{"formula": "tetragonal Sc-Pd-Ag compound Sc₂Pd₉Ag", "sg": "P4/mmm, tetragonal", "xc": "r²SCAN", "electric field gradient (EFG) Vzz at scandium nuclei [×10²¹ V/m²]": -0.32, "ηQ(Sc)": 0.00, "absolute value of eQV_zz/h at the scandium nucleus [MHz]": 1.69, "highest NQR transition frequency for Sc [MHz]": 0.362}
{"formula": "HfC(100) [Fm3̄m] grown on Pd₂Si(0001) [P6̄2m]", "xc": "r²SCAN+rVV10", "work of separation [J/m²]": 2.77, "shortest interfacial contact distance [Å]": 1.88, "contact potential difference V_CPD [eV]": -0.43}
{"formula": "monoclinic C₁₆H₁₂N₂S₂", "sg": "P2₁/m, monoclinic", "xc": "r²SCAN+rVV10", "first-neighbor distance r(C–H) [Å]": 1.08, "N–N nearest-neighbor distance [Å]": 1.33, "first-neighbor distance r(C–N) [Å]": 1.34, "C–C nearest-neighbor distance [Å]": 1.38, "first-neighbor distance r(C–S) [Å]": 1.75}
{"formula": "Li2SrPuCl8", "sg": "P2/m", "xc": "HSE06", "calculated band gap [eV]": 2.48}